We ran r2SCAN+DMFT at 600 K with a fixed double counting on Ti4Co4Si7 (I4/mmm, no. 139) and found that its smaller of the magnetic-ion shares of the valence and conduction band edge states in DMFT, taken as 0 when no gap exists or a wide band sets it is 0.00 % and its electronic heat capacity coefficient by DMFT is 16.8 mJ/(mol K²). When TiTaMn4 (F-43m, no. 216) (double counting: fixed, bands: pbesol, kelvin: 600) is calculated with PBEsol+DMFT at 600 K with a fixed double counting, the smaller of the magnetic-ion shares of the valence and conduction band edge states in DMFT, taken as 0 when no gap exists or a wide band sets it is 0.00 % and the electronic heat capacity coefficient by DMFT is 53.4 mJ/(mol K²). When Ta2GaN (P6_3/mmc, no. 194) is calculated with r2SCAN+DMFT at 600 K with a fixed double counting, the smaller of the magnetic-ion shares of the valence and conduction band edge states in DMFT, taken as 0 when no gap exists or a wide band sets it is 0.00 % and the electronic heat capacity coefficient by DMFT is 3.04 mJ/(mol K²). We ran r2SCAN+DMFT at 600 K with a fixed double counting on TiPdGe (P-62m, no. 189) and found that its smaller of the magnetic-ion shares of the valence and conduction band edge states in DMFT, taken as 0 when no gap exists or a wide band sets it is 0.00 % and its electronic heat capacity coefficient by DMFT is 1.77 mJ/(mol K²). When V5Rh3 (P-4m2, no. 115) (double counting: fixed, bands: pbesol, kelvin: 600) is calculated with PBEsol+DMFT at 600 K with a fixed double counting, the smaller of the magnetic-ion shares of the valence and conduction band edge states in DMFT, taken as 0 when no gap exists or a wide band sets it is 0.00 % and the electronic heat capacity coefficient by DMFT is 38.4 mJ/(mol K²). We ran r2SCAN+DMFT at 600 K with a fixed double counting on Co2P (P-6) and found that its smaller of the magnetic-ion shares of the valence and conduction band edge states in DMFT, taken as 0 when no gap exists or a wide band sets it is 0.00 % and its electronic heat capacity coefficient by DMFT is 16.5 mJ/(mol K²). When Mn3FeSi4 (R3, no. 146) is calculated with r2SCAN+DMFT at 600 K with a fixed double counting, the smaller of the magnetic-ion shares of the valence and conduction band edge states in DMFT, taken as 0 when no gap exists or a wide band sets it is 0.00 % and the electronic heat capacity coefficient by DMFT is 31.12 mJ/(mol K²). When CoNi4Be5 (R-3m, no. 166) (double counting: fixed, bands: r2scan, kelvin: 600) is calculated with r2SCAN+DMFT at 600 K with a fixed double counting, the smaller of the magnetic-ion shares of the valence and conduction band edge states in DMFT, taken as 0 when no gap exists or a wide band sets it is 0.00 % and the electronic heat capacity coefficient by DMFT is 5 mJ/(mol K²). We ran r2SCAN+DMFT at 600 K with a fixed double counting on ScTi2N3 (P-3m1, no. 164) (double counting: fixed, bands: r2scan, kelvin: 600) and found that its smaller of the magnetic-ion shares of the valence and conduction band edge states in DMFT, taken as 0 when no gap exists or a wide band sets it is 0.00 % and its electronic heat capacity coefficient by DMFT is 5.46 mJ/(mol K²). We ran r2SCAN+DMFT at 600 K with a fixed double counting on LuVSi (P-62m, no. 189) (double counting: fixed, bands: r2scan, kelvin: 600) and found that its smaller of the magnetic-ion shares of the valence and conduction band edge states in DMFT, taken as 0 when no gap exists or a wide band sets it is 0.00 % and its electronic heat capacity coefficient by DMFT is 8.1 mJ/(mol K²). We ran r2SCAN+DMFT at 600 K with a fixed double counting on V2GeN (P6_3/mmc, no. 194) and found that its smaller of the magnetic-ion shares of the valence and conduction band edge states in DMFT, taken as 0 when no gap exists or a wide band sets it is 0.00 % and its electronic heat capacity coefficient by DMFT is 11.96 mJ/(mol K²). We ran PBEsol+DMFT at 600 K with a fixed double counting on NbNi4As2 (P42/mnm) and found that its smaller of the magnetic-ion shares of the valence and conduction band edge states in DMFT, taken as 0 when no gap exists or a wide band sets it is 0.00 % and its electronic heat capacity coefficient by DMFT is 17.5 mJ/(mol K²). We ran PBEsol+DMFT at 600 K with a fixed double counting on Hf5TaC6 (C2/m, no. 12) and found that its smaller of the magnetic-ion shares of the valence and conduction band edge states in DMFT, taken as 0 when no gap exists or a wide band sets it is 0.00 % and its electronic heat capacity coefficient by DMFT is 4.99 mJ/(mol K²). When Ti4Mn4Al (R-3, no. 148) (double counting: fixed, bands: pbesol, kelvin: 600) is calculated with PBEsol+DMFT at 600 K with a fixed double counting, the smaller of the magnetic-ion shares of the valence and conduction band edge states in DMFT, taken as 0 when no gap exists or a wide band sets it is 0.00 % and the electronic heat capacity coefficient by DMFT is 80.1 mJ/(mol K²). When GdCo2B6 (Immm, no. 71) is calculated with r2SCAN+DMFT at 600 K with a fixed double counting, the smaller of the magnetic-ion shares of the valence and conduction band edge states in DMFT, taken as 0 when no gap exists or a wide band sets it is 0.00 % and the electronic heat capacity coefficient by DMFT is 6.66 mJ/(mol K²). When VCoSi (Pnma, no. 62) is calculated with PBEsol+DMFT at 600 K with a fixed double counting, the smaller of the magnetic-ion shares of the valence and conduction band edge states in DMFT, taken as 0 when no gap exists or a wide band sets it is 0.00 % and the electronic heat capacity coefficient by DMFT is 3.84 mJ/(mol K²). When Mn2TiSi (Fm-3m, no. 225) (double counting: fixed, bands: pbesol, kelvin: 600) is calculated with PBEsol+DMFT at 600 K with a fixed double counting, the smaller of the magnetic-ion shares of the valence and conduction band edge states in DMFT, taken as 0 when no gap exists or a wide band sets it is 0.00 % and the electronic heat capacity coefficient by DMFT is 26.4 mJ/(mol K²). We ran PBEsol+DMFT at 600 K with a fixed double counting on Cr8GaGe3C4 (P6_3/mmc, no. 194) and found that its smaller of the magnetic-ion shares of the valence and conduction band edge states in DMFT, taken as 0 when no gap exists or a wide band sets it is 0.00 % and its electronic heat capacity coefficient by DMFT is 64 mJ/(mol K²). When KV3Se3 (P2_1/m, no. 11) is calculated with PBEsol+DMFT at 600 K with a fixed double counting, the smaller of the magnetic-ion shares of the valence and conduction band edge states in DMFT, taken as 0 when no gap exists or a wide band sets it is 0.00 % and the electronic heat capacity coefficient by DMFT is 39.2 mJ/(mol K²). We ran PBEsol+DMFT at 600 K with a fixed double counting on Hf5TiC6 (C2/m, no. 12) and found that its smaller of the magnetic-ion shares of the valence and conduction band edge states in DMFT, taken as 0 when no gap exists or a wide band sets it is 0.00 % and its electronic heat capacity coefficient by DMFT is 4.13 mJ/(mol K²). We ran r2SCAN+DMFT at 600 K with a fixed double counting on TiTe (P6_3/mmc, no. 194) (double counting: fixed, bands: r2scan, kelvin: 600) and found that its smaller of the magnetic-ion shares of the valence and conduction band edge states in DMFT, taken as 0 when no gap exists or a wide band sets it is 0.00 % and its electronic heat capacity coefficient by DMFT is 14.6 mJ/(mol K²). Experiment gives V2GeC (P63/mmc) a Sommerfeld coefficient of 19 mJ/(mol K²) (MAX phase, low-temperature heat capacity). We ran r2SCAN+DMFT at 600 K with a fixed double counting on MAX-phase V2GeC and found that its smaller of the magnetic-ion shares of the valence and conduction band edge states in DMFT, taken as 0 when no gap exists or a wide band sets it is 0.00 % and its electronic heat capacity coefficient by DMFT is 7.28 mJ/(mol K²). When CaLa12Ni6 (Im-3, no. 204) is calculated with r2SCAN+DMFT at 600 K with a fixed double counting, the smaller of the magnetic-ion shares of the valence and conduction band edge states in DMFT, taken as 0 when no gap exists or a wide band sets it is 0.00 % and the electronic heat capacity coefficient by DMFT is 59.7 mJ/(mol K²). We ran r2SCAN+DMFT at 600 K with a fixed double counting on V6FeSn (Pm-3, no. 200) (double counting: fixed, bands: r2scan, kelvin: 600) and found that its smaller of the magnetic-ion shares of the valence and conduction band edge states in DMFT, taken as 0 when no gap exists or a wide band sets it is 0.00 % and its electronic heat capacity coefficient by DMFT is 24.8 mJ/(mol K²). We ran PBEsol+DMFT at 600 K with a fixed double counting on V9TlSn2 (P-3c1, no. 165) (double counting: fixed, bands: pbesol, kelvin: 600) and found that its smaller of the magnetic-ion shares of the valence and conduction band edge states in DMFT, taken as 0 when no gap exists or a wide band sets it is 0.00 % and its electronic heat capacity coefficient by DMFT is 76 mJ/(mol K²). We ran r2SCAN+DMFT at 600 K with a fixed double counting on Ti3Co2NiCuIn (Pmm2, no. 25) (double counting: fixed, bands: r2scan, kelvin: 600) and found that its smaller of the magnetic-ion shares of the valence and conduction band edge states in DMFT, taken as 0 when no gap exists or a wide band sets it is 0.00 % and its electronic heat capacity coefficient by DMFT is 28.0 mJ/(mol K²). When CoNiPd2Cu (I4mm, no. 107) (double counting: fixed, bands: r2scan, kelvin: 600) is calculated with r2SCAN+DMFT at 600 K with a fixed double counting, the smaller of the magnetic-ion shares of the valence and conduction band edge states in DMFT, taken as 0 when no gap exists or a wide band sets it is 0.00 % and the electronic heat capacity coefficient by DMFT is 74.5 mJ/(mol K²). When V4Mo3Al (R3m, no. 160) (double counting: fixed, bands: r2scan, kelvin: 600) is calculated with r2SCAN+DMFT at 600 K with a fixed double counting, the smaller of the magnetic-ion shares of the valence and conduction band edge states in DMFT, taken as 0 when no gap exists or a wide band sets it is 0.00 % and the electronic heat capacity coefficient by DMFT is 19.2 mJ/(mol K²). When Fe3CuAl4 (I4/mmm, no. 139) (double counting: fixed, bands: r2scan, kelvin: 600) is calculated with r2SCAN+DMFT at 600 K with a fixed double counting, the smaller of the magnetic-ion shares of the valence and conduction band edge states in DMFT, taken as 0 when no gap exists or a wide band sets it is 0.00 % and the electronic heat capacity coefficient by DMFT is 20.8 mJ/(mol K²). We ran PBEsol+DMFT at 600 K with a fixed double counting on CaNi2H2 (I4/mmm, no. 139) (double counting: fixed, bands: pbesol, kelvin: 600) and found that its smaller of the magnetic-ion shares of the valence and conduction band edge states in DMFT, taken as 0 when no gap exists or a wide band sets it is 0.00 % and its electronic heat capacity coefficient by DMFT is 24.5 mJ/(mol K²). We ran r2SCAN+DMFT at 600 K with a fixed double counting on ScZr8Co9Ni3Sn9 (P31m, no. 157) (double counting: fixed, bands: r2scan, kelvin: 600) and found that its smaller of the magnetic-ion shares of the valence and conduction band edge states in DMFT, taken as 0 when no gap exists or a wide band sets it is 0.00 % and its electronic heat capacity coefficient by DMFT is 144 mJ/(mol K²). When ZrTiVMn3 (P4mm, no. 99) is calculated with PBEsol+DMFT at 600 K with a fixed double counting, the smaller of the magnetic-ion shares of the valence and conduction band edge states in DMFT, taken as 0 when no gap exists or a wide band sets it is 0.00 % and the electronic heat capacity coefficient by DMFT is 46.8 mJ/(mol K²).